Simulation summary

[r2SCAN+U] CaMnO(AsO4) in C2/c: D_calc = 4.31 g/cm³, E_hull (compound itself excluded from the hull) = -12 meV per atom
[r2SCAN+U+rVV10] Mn2(SO4)(OH)2 in C2/c: D_calc = 3.44 g/cm³, E_hull (compound itself excluded from the hull) = -14 meV per atom
[r2SCAN+rVV10] Li3InCl6 in C2: D_calc = 2.82 g/cm³, cohesive energy = 3.38 eV/atom
[rev-vdW-DF2] ThTe4 in P4/mcc: D_calc = 6.60 g/cm³, E_hull (compound itself excluded from the hull) = 95 meV per atom, DOS(EF) = 0.07 per eV per atom
[r2SCAN+rVV10] CsK2P in Fm-3m: D_calc = 3.09 g/cm³, E_hull (compound itself excluded from the hull) = 1 meV per atom, cohesive energy = 1.90 eV/atom
[GGA-PBE] PbSeO3 in P21/c: D_calc = 6.26 g/cm³, E_hull (compound itself excluded from the hull) = 7 meV per atom, cohesive energy = 4.02 eV/atom [measured: PbSeO3 (monoclinic, P21/m): density 7 g/cm³ (298 K)]
[r²SCAN] NaHoGeO4 in Pnma: D_calc = 5.64 g/cm³, E_hull (compound itself excluded from the hull) = -35 meV per atom
[r2SCAN+rVV10] ScS in P63/mmc: D_calc = 3.63 g/cm³, cohesive energy = 5.79 eV/atom, DOS(EF) = 0.38 per eV per atom [measured: ScS (Fm-3m): density 3.66 g/cm³ (x-ray)]